Computed values

DFT-r2SCAN predicts that Mg5PtRh2 (space group Pbam) has a field gradient Vzz (Rh) of 1.02 ×10²¹ V/m².
DFT-HSE06 gives C14H15ClN2 (space group P2_1) a theoretical least direct gap of 4.37 eV and a theoretical band gap with spin-orbit coupling of 4.31 eV.
r2SCAN+rVV10 gives Y6Sb3As2Se (space group C2/m) an absorption of a small sphere in water (400 to 700 nm) of 11 μm²/μm³ and an absorption of a small sphere in water (700 to 1350 nm) of 4.0 μm²/μm³.
HSE06 with r2SCAN's spin-orbit shift predicts that the 2D heterostructure CH/BiOBr (remark: unreliable, as it has next to no gap) has a theoretical lower sheet's gap of 3.08 eV and a theoretical upper sheet's gap of 4.32 eV.
PET-MAD-S 1.6 (machine-learned potential) predicts that BeS5Zn4 (space group I-4m2) (remark: without LO-TO splitting) has a highest zone-center phonon frequency of 570 cm⁻¹.
r2SCAN+rVV10 predicts that RbI(100) [Fm-3m] on an Al2O3(11-23) [R-3c] substrate has a work of separation of 0.810 J/m², a shortest distance across of 2.63 Å and an interface dipole of -0.692 eV.
DFT-r2SCAN gives BaLa2O5Pd (space group P4/mbm) an electronic permittivity of 5.24, an ionic permittivity of 24.0, a refractive index of 2.29, a birefringence of 0.093, a reflectance below the gap of 0.153 and an electronic polarisability of 19.7 Å³ per formula unit.
DFT-r2SCAN predicts that MgNaO7P2Rb (space group Pna2_1) has a field gradient Vzz (Rb) of 6.12 ×10²¹ V/m², a field gradient's asymmetry (Rb) of 0.11, a quadrupole coupling size (Rb) of 19.8 MHz, a highest NQR line (Rb) of 9.90 MHz, a field gradient Vzz (Na) of 0.74 ×10²¹ V/m² and a field gradient's asymmetry (Na) of 0.54.